DFT results

Al4 Ge1 O8 (C2/m) (uniaxial strain ∥ [100]: +2%) was studied in r2SCAN, where its longest distance from Al to its first shell of neighbours equals 2.034 Å and its mean transverse strain equals -0.483 %.